Calculated properties

An arsenic interstitial (As_i) in 2H-indium monoarsenide was studied in HSE06, where its (1+/0) thermodynamic transition level above the valence band edge equals 0.47 eV and its (1+/0) thermodynamic transition level below the conduction band edge equals 0.00 eV.

C on N's site in ZnGa2GeN4 (I-42m) was studied in DD-RSH-CAM, where its (1+/0) thermodynamic transition level above the valence band edge equals 0.14 eV, its (1+/0) thermodynamic transition level below the conduction band edge equals 3.29 eV, its (0/1−) thermodynamic transition level above the valence band edge equals 1.69 eV and its (0/1−) thermodynamic transition level below the conduction band edge equals 1.74 eV.

Within HSE06, an oxygen-site vacancy (V_O) in BaSi(PO4)2 (No. 12) (lattice site 4i, frac. coords [0.32, 0, 0.88]) (remark: further charges may be stable) is found to have a (2+/0) thermodynamic transition level above the valence band edge of 2.71 eV, a (2+/0) thermodynamic transition level below the conduction band edge of 4.68 eV, a (0/2−) thermodynamic transition level above the valence band edge of 6.86 eV and a (0/2−) thermodynamic transition level below the conduction band edge of 0.54 eV.

Be on Si's site in Ag2BeSiS4 (I-4) was studied in DD-RSH-CAM (remark: further charges may be stable), where its (1+/0) thermodynamic transition level above the valence band edge equals 0.39 eV, its (1+/0) thermodynamic transition level below the conduction band edge equals 3.54 eV, its (0/2−) thermodynamic transition level above the valence band edge equals 1.33 eV and its (0/2−) thermodynamic transition level below the conduction band edge equals 2.59 eV.

A chromium atom occupying a titanium lattice site (Cr_Ti) in SrTiN2 (strontium titanium nitride) (No. 129) was studied in HSE06 (remark: further charges may be stable), where its (1+/0) thermodynamic transition level above the valence band edge equals 1.43 eV and its (1+/0) thermodynamic transition level below the conduction band edge equals 0.53 eV.

The chlorine-carbon pair (Cl_O–C_O) in monoclinic zirconium(IV) oxide was studied in r2SCAN (remark: a level of C_O–Cl_O may be missing), where its (4+/3+) thermodynamic transition level above the valence band edge equals 1.89 eV, its (3+/1−) thermodynamic transition level above the valence band edge equals 2.11 eV and its (1−/2−) thermodynamic transition level above the valence band edge equals 4.24 eV.

Within r²SCAN with HSE06 band edges, a lithium-on-tantalum antisite defect (Li_Ta) in ordered LiTa0.125Nb0.875O3 (No. 146) is found to have a (1+/0) thermodynamic transition level above the valence band edge of 1.65 eV, a (1+/0) thermodynamic transition level below the conduction band edge of 3.38 eV, a (0/1−) thermodynamic transition level above the valence band edge of 1.78 eV and a (0/1−) thermodynamic transition level below the conduction band edge of 3.26 eV.

An arsenic-site vacancy (V_As) in CuPt-ordered Ga0.5Al0.5As (3a site at (0, 0, 0.62)) was studied in HSE06 (remark: further charges may be stable), where its (3+/1+) thermodynamic transition level above the valence band edge equals 0.25 eV, its (3+/1+) thermodynamic transition level below the conduction band edge equals 1.46 eV, its (1+/1−) thermodynamic transition level above the valence band edge equals 0.85 eV, its (1+/1−) thermodynamic transition level below the conduction band edge equals 0.87 eV, its (1−/3−) thermodynamic transition level above the valence band edge equals 1.63 eV and its (1−/3−) thermodynamic transition level below the conduction band edge equals 0.09 eV.

A vanadium-site vacancy (v_V) in beta-divanadium pentoxide (No. 11) (Wyckoff 2e, x = 0.74, y = 0.25, z = 0.22) was studied in r²SCAN+rVV10 with HSE06 band edges, where its (0/1−) thermodynamic transition level above the valence band edge equals 1.34 eV, its (0/1−) thermodynamic transition level below the conduction band edge equals 1.55 eV, its (1−/5−) thermodynamic transition level above the valence band edge equals 2.39 eV and its (1−/5−) thermodynamic transition level below the conduction band edge equals 0.50 eV.

V on In's site in CdIn4P4Se (R3m) (site 3a at 0 0 0.8) was studied in r²SCAN+rVV10 with HSE06 band edges, where its (1+/0) thermodynamic transition level above the valence band edge equals 0.08 eV and its (1+/0) thermodynamic transition level below the conduction band edge equals 1.17 eV.

Within HSE06, a sulfur atom occupying an oxygen lattice site (S_O) in scandium dioxide (ScO2) (No. 12) (lattice site 4i, frac. coords [0.4, 0, 0.55]) is found to have a (3+/2+) thermodynamic transition level above the valence band edge of 0.27 eV, a (3+/2+) thermodynamic transition level below the conduction band edge of 5.04 eV, a (2+/0) thermodynamic transition level above the valence band edge of 1.61 eV and a (2+/0) thermodynamic transition level below the conduction band edge of 3.70 eV.

Within r²SCAN+rVV10 with HSE06 band edges, the hydrogen interstitial (H_i) in K6Na3GaSb4 (potassium sodium gallium antimonide) (No. 194) is found to have a (1+/1−) thermodynamic transition level above the valence band edge of 0.77 eV and a (1+/1−) thermodynamic transition level below the conduction band edge of 0.60 eV.